Calculated properties

With PBEsol+DMFT at 600 K with a fixed double counting, we obtain for hexagonal titanium chromium arsenide TiCrAs (No. 189) (double counting: fixed, kelvin: 600) a magnetic-ion contribution to the states at the poorer edge of the DMFT gap (0 if there is no gap or a wide band sets it) of 0.00 %.